First-principles data

## tetragonal Au4 Cu3(001) slab (I4/mmm)
RPBE results
remark: relaxed again to a c axis 8% longer than its try's
adsorption energy of CO by RPBE: -0.16 eV
adsorption energy of COOH by RPBE: 0.16 eV
adsorption energy of CO less that of COOH by RPBE: -0.31 eV